DFT results

Compound; Symmetry; Case; Functional; Proportion of lattice thermal conductivity due to interband phonon tunnelling at room temperature (Boltzmann transport, machine-learned interatomic potential) [%]; Four-phonon scattering fraction for heat-carrying phonons at room temperature (BTE, MLIP) [%]; κ-weighted median phonon MFP (MLIP, BTE, 300 K) [nm]; κ_lat (a axis, 300 K, MLIP-BTE) [W/m-K]; Lattice thermal conductivity κb at room temperature from BTE calculations with an ML potential [W/m-K]; κL along c at room temperature (MLIP-BTE) [W/m-K]; expt.
ScCuZnP2; P3m1; temperature: 300; Boltzmann equation in PET-MAD, on a structure that the potential relaxed and DFT didn't; 3.75; 20.4; 26.1; 3.90; 3.90; 2.94; -
NaBe6Al4SbO15; R3m, No. 160; temperature: 300, grain: 20; Boltzmann equation in PET-MAD, on a structure that the potential relaxed and DFT didn't; 4.61; 4.1; 78.0; 13.93; 13.93; 10.55; -
Zn2W3O8; P63mc, No. 186; temperature: 300, grain: 50; Boltzmann equation in PET-MAD, on a structure that the potential relaxed and DFT didn't; 1.83; 4.7; 73.9; 14.52; 14.52; 7.38; -
BeO; Ima2, No. 46; temperature: 300, grain: 20; Boltzmann equation in PET-MAD, on a structure that the potential relaxed and DFT didn't; 1.93; 4.2; 85.4; 28.22; 38.39; 57.04; "BeO (P63mc): thermal conductivity 2.1 W/(cm K) (ceramic, 98% BeO); BeO (bromellite, P63mc): thermal conductivity 370 W/(m K) (in the basal plane)"